Simulation summary

Calculations on electrons in zinc-blende InAs (F-43m) with HSE06 + spin-orbit coupling yield a thermopower at 300 K for a doping level of 1e+18 cm⁻³ of -87 μV/K and a thermopower at 300 K for a doping level of 1e+19 cm⁻³ of -31 μV/K.
With r²SCAN, we obtain for SrSnS3 (Cmcm) (at 300 K) an intragrain lattice thermal conductivity along a for a grain size of 100 nm of 3.7 W/m·K, a lattice contribution to the thermal conductivity along b within one grain of size 100 nm of 1.5 W/m·K and an intragranular κ_lat along the c axis (grain size 100 nm) of 2.6 W/m·K.
With r²SCAN+rVV10, we obtain for BaTeSe2 (P-421m) a calculated VBM–CBM gap of 1.34 eV.
With r²SCAN, we obtain for HfTiSnC (P-3m1) a reflectivity at 450 nm of 48 %, a reflectivity at 550 nm of 48 %, a reflectivity at 633 nm of 47 % and a reflectivity at 650 nm of 47 %.
With r²SCAN, we obtain for Sr4PdAu3 (Pmm2) (-0.75% uniaxial strain along [001]) an average volume per atom of 28.9 Å³ per atom.
Calculations on CuBe3CoO5 (R3m) with r²SCAN+U yield an E_form of -2.24 eV atom⁻¹.
Calculations on Ca2Na3SbO6 (Fddd) with HSE06 yield a calculated VBM–CBM gap of 4.57 eV.
With r²SCAN, we obtain for Y6Se2S3 (R-3m) a shear modulus of 40.3 GPa, a Young's modulus (Y) of 104 GPa, a Poisson's ratio of 0.29, a mass density of 5.05 g cm⁻³, a bulk modulus under hydrostatic loading of 80.6 GPa and an AU of 1.6.
Calculations on CrBeEr3S7 (P63) with r²SCAN yield an rms vibrational amplitude of erbium along a single axis at T = 0 K of 0.035 Å, an rms vibrational amplitude of beryllium along a single axis at T = 0 K of 0.067 Å, an rms vibrational amplitude of chromium along a single axis at T = 0 K of 0.041 Å and an rms vibrational amplitude of sulfur along a single axis at T = 0 K of 0.049 Å.
Calculations on an olivine-type Ca2GeO4(010)/tetragonal ZrO2(100) stack with r²SCAN+rVV10 yield a work of separation of 1.65 J/m², a shortest nearest-neighbor distance across the interface of 2.07 Å and an interface dipole of -0.643 eV.
With r²SCAN, we obtain for Li4MgHf15N20 (P4/m) a shear modulus of 191 GPa and a Young's modulus (Y) of 458 GPa.
With HSE06, we obtain for TaFeBiO6 (P42nm) a max abs(m) in Fe atomic spheres of 4.06 μB, a max abs(m) in O atomic spheres of 0.18 μB and a max abs(m) in Bi atomic spheres of 0.10 μB.
Calculations on InCuAgY (F-43m) with GGA-PBEsol yield a ρ(300 K) of 19.2 μΩ-cm.
Calculations on In6La5Ba (P2/m) with r²SCAN yield a zz component of the Ba electric-field-gradient tensor in its principal axis system of -6.14 ×10²¹ V/m², an EFG asymmetry parameter η at the Ba site of 0.76, an unsigned quadrupole coupling constant (QCC) of Ba of 35.0 MHz and a highest Ba NQR frequency of 19.2 MHz.
With rVV10, we obtain for zinc-blende GaP (F-43m) a unit-cell parameter a of 5.528 Å. Experimentally, it has a = 5.45 Å (300 K).
With r²SCAN, we obtain for La2Rh2Sn (P4/mbm) a ρλ of 18.7 10⁻¹⁶ Ω m², a best-axis resistivity scaling figure of merit ρ0 × λ of 15.7 10⁻¹⁶ Ω m², a resistivity × electron MFP, worst axis of 20.6 10⁻¹⁶ Ω m² and a charge-current spin polarization Pj (majority spin positive) of 0.00 %.
With r²SCAN, we obtain for Nb2ScSr3O9 (P-3m1) a shear modulus of 94.5 GPa, a Young's modulus (Y) of 240 GPa, a Poisson's ratio of 0.27, a mass density of 5.34 g cm⁻³, a bulk modulus under hydrostatic loading of 173 GPa and an AU of 0.23.
Calculations on P-6m2 InSe(0001) on P4/mmm K2PdCl4(100) with r²SCAN+rVV10 yield a work of separation of 0.16 J/m², a shortest nearest-neighbor distance across the interface of 3.38 Å and an interface dipole of 0.67 eV.
With r²SCAN+U, we obtain for MoIn3O6 (Ibca) a mass density of 6.86 g cm⁻³ and an energy relative to competing phases of 42 meV per atom.
With r²SCAN, we obtain for Al8Fe4Er (I4/mmm) a zz component of the Fe electric-field-gradient tensor in its principal axis system of -2.20 ×10²¹ V/m² and an EFG asymmetry parameter η at the Fe site of 0.18.
With r²SCAN, we obtain for CdAu2F12 (C2/c) a distance to the convex hull of 0.0 meV per atom, an energy of cohesion of 2.56 eV atom⁻¹, a mass density of 5.57 g cm⁻³ and an E_form (SOC) of -1.367 eV atom⁻¹.
Calculations on holes in the valence band of Hg2Ge2As3P (C2) with r²SCAN + spin-orbit coupling (remark: The undoped crystal's own electrons and holes change the coefficient by 10 μV/K or more up to 10¹⁹ per cm³ at 300 K, up to 10¹⁹ at 600 K and up to 10²⁰ at 900 K, and the second set's often at heavier doping and lower temperature too. Those values, of which some even have their sign reversed, hang on the gap, and on giving electrons and holes the same relaxation time. r2SCAN usually makes a gap too narrow. HSE06 gives these bands a gap of 0.04 eV) yield a maximum power factor per unit relaxation time (PF/τ) for Seebeck magnitudes ≥ 100 μV/K at 300 K of 5.1 ×10¹⁰ W/(m K² s) and a maximum power factor per unit relaxation time (PF/τ) for Seebeck magnitudes ≥ 100 μV/K at 600 K of 23 ×10¹⁰ W/(m K² s).
Calculations on Tl5AtCl4 (C2/m) with r²SCAN+rVV10 yield a zz component of the At electric-field-gradient tensor in its principal axis system of -13.9 ×10²¹ V/m² and an EFG asymmetry parameter η at the At site of 0.47.
Calculations on MgZn2F6 (P-31m) (at 12 GPa) with GGA-PBEsol (remark: without LO-TO splitting) yield a highest Γ-point phonon frequency of 540 cm-1.
With GGA-PBEsol, we obtain for cubic perovskite FeBaO3 (at 3 GPa) a lowest zone-centre optic mode frequency (negative when imaginary) of 180.6 cm-1.
Calculations on La5SbS4 (I4/mmm) with r²SCAN+rVV10 yield an average volume per atom of 27.3 Å³ per atom.
With r²SCAN+rVV10 with HSE06 band edges, we obtain for 1L PtSe2/VSe2 (remark: this method failed a lab check: a barrier's change between two contacts, against spectra) an electron barrier height of 0.991 eV and a hole barrier height of 0.750 eV.
Calculations on NbGaO4 (C2/m) (at 600 K) with r²SCAN yield a lattice contribution to the thermal conductivity of 4.6 W/m·K, a phonon thermal conductivity of the isotopically pure crystal of 4.6 W/m·K, a lattice contribution to the thermal conductivity with 100 nm grains of 3.5 W/m·K, a lattice contribution to the thermal diffusivity of 1.5 mm²/s, a constant-volume volumetric heat capacity ρc_v of 3.04 MJ/(m³ K) and a heat-capacity-weighted relative anharmonic linewidth (% of phonon frequency) of 5.3.
With r²SCAN, we obtain for Zn2La3Si3 (Cmcm) an imaginary part of the dielectric constant due to interband transitions at 0.5 eV of 55, an imaginary part of the dielectric constant due to interband transitions at 0.75 eV of 31, an imaginary part of the dielectric constant due to interband transitions at 1 eV of 23, an imaginary part of the dielectric constant due to interband transitions at 1.25 eV of 20, an imaginary part of the dielectric constant due to interband transitions at 1.5 eV of 19 and an imaginary part of the dielectric constant due to interband transitions at 2 eV of 16.
With HSE06, we obtain for an O vacancy in Mo2InBi3O12 (C2/c) (site 8f at 0.1 0.04 0.72) (remark: further charges may be stable) a (2+/0) level relative to the valence band maximum of 3.28 eV.
With r²SCAN+rVV10 with HSE06 band edges, we obtain for the cubic BP(111)B/hexagonal MoSe2(0001) heterojunction a VBM of the film relative to the substrate of -0.76 eV and a CBM of the film relative to the substrate of -0.21 eV.
With r²SCAN, we obtain for Si2OS3 (P-31m) a mass density of 2.11 g cm⁻³, an energy relative to competing phases of 47 meV per atom and an energy of cohesion of 4.79 eV atom⁻¹.